First-principles data

| Crystal | Space group | Method | Result |
|---|---|---|---|
| CrTiO4 | Cmmm | r2SCAN+U | largest atomic magnetic moment 1.94 μ_B; magnetisation μ_0M 0.39 T; abs((N_↑ − N_↓)/(N_↑ + N_↓)) at E_F 100 %; E(lowest non-FM order) − E(FM) 28 meV per magnetic atom |
| manganese iron silicide MnFe₃Si₄ | R3 | r²SCAN | largest atomic magnetic moment 2.23 μ_B; magnetisation μ_0M 0.68 T; abs((N_↑ − N_↓)/(N_↑ + N_↓)) at E_F 80 %; E(lowest non-FM order) − E(FM) 12 meV per magnetic atom |
| spinel CdCr2O4 | Fd-3m | r²SCAN | largest atomic magnetic moment 2.45 μ_B; magnetisation μ_0M 0.00 T; E(lowest non-FM order) − E(FM) -2 meV per magnetic atom |
| hafnium zirconium titanium oxide Hf₂Zr₅Ti₂O₉ | P31m | r2SCAN+U | largest atomic magnetic moment 0.85 μ_B; magnetisation μ_0M 0.00 T; abs((N_↑ − N_↓)/(N_↑ + N_↓)) at E_F 0.00 %; E(lowest non-FM order) − E(FM) -103.5 meV per magnetic atom |
| Mn-Ni compound Mn₃Ni | P4/mmm | r²SCAN | largest atomic magnetic moment 3.75 μ_B; magnetisation μ_0M 1.04 T; abs((N_↑ − N_↓)/(N_↑ + N_↓)) at E_F 29 %; E(lowest non-FM order) − E(FM) -148 meV per magnetic atom |
| FeCd₂SbO₆ | P2₁/c | r²SCAN | largest atomic magnetic moment 3.93 μ_B; magnetisation μ_0M 0.00 T; E(lowest non-FM order) − E(FM) -32 meV per magnetic atom |
| Fe-Pt compound Fe₅Pt₃ | Cmmm | r²SCAN | largest atomic magnetic moment 3.22 μ_B; magnetisation μ_0M 1.77 T; abs((N_↑ − N_↓)/(N_↑ + N_↓)) at E_F 54 %; E(lowest non-FM order) − E(FM) 91 meV per magnetic atom |
| aluminum ruthenium vanadium oxide AlRuVO₅ | P2₁/c | r2SCAN+U | largest atomic magnetic moment 1.18 μ_B; magnetisation μ_0M 0.00 T; abs((N_↑ − N_↓)/(N_↑ + N_↓)) at E_F 100 % |